{"compound": "Cs2LiFeO4", "space_group": "I-4", "method": "r2SCAN+rVV10", "remark": "the magnetic order is undecided", "net moment [μB/formula unit]": 3.00}
{"compound": "Co2Al5", "space_group": "P6_3/mmc", "method": "OFR2", "net moment [μB per formula unit]": 0.00}
{"compound": "HfMoN2", "space_group": "P6_3/mmc", "method": "r2SCAN meta-GGA", "total spin moment [μB per formula unit]": 0.00}
{"compound": "ScFeSi", "space_group": "P-62m", "method": "OFR2", "net moment [μB/formula unit]": 0.26}
{"compound": "strontium bromate (Sr(BrO3)2)", "space_group": "Fdd2", "method": "r2SCAN meta-GGA", "net magnetic moment [μB per formula unit]": 0.00}
{"compound": "copper(II) hydroxyfluoride (Cu(OH)F)", "space_group": "Pna2_1", "method": "PBE0", "net magnetic moment [μB per formula unit]": 0.00}
{"compound": "CsNb2O4", "space_group": "Pmc2_1", "method": "r2SCAN meta-GGA", "net magnetic moment [μB/formula unit]": 0.47}
{"compound": "FeCoSn4", "space_group": "I422", "method": "r2SCAN meta-GGA", "remark": "other calculations of this phase find no net moment", "total spin moment per formula unit [μB]": 3.40}
{"compound": "CsOsTeO6", "space_group": "P2/c", "method": "r2SCAN+rVV10", "net magnetic moment [μB/formula unit]": 0.00}
{"compound": "K2BaPt2", "space_group": "Ibam", "method": "DFT (PBE)", "magnetic moment [μB per formula unit]": 0.00}
{"compound": "Y2ZrN2S2", "space_group": "P2/c", "method": "r2SCAN+rVV10", "net magnetic moment per formula unit [μB]": 0.00}
{"compound": "LiBaTaSe4", "space_group": "I222", "method": "r2SCANh", "magnetic moment [μB/formula unit]": 0.00}
{"compound": "MnInHfS3", "space_group": "Cmcm", "method": "r2SCAN meta-GGA", "net moment per formula unit [μB]": 0.00}
{"compound": "Y5Hf3N8", "space_group": "R-3m", "method": "r2SCAN meta-GGA", "total spin moment per formula unit [μB]": 0.00}
{"compound": "Pb4V3O10", "space_group": "I4/mmm", "method": "WC", "remark": "another spin order may be lower", "net moment per formula unit [μB]": 2.88}
{"compound": "Y3CoO6", "space_group": "Cmc2_1", "method": "r2SCAN+rVV10", "remark": "the magnetic order is undecided", "magnetic moment [μB per formula unit]": 4.0}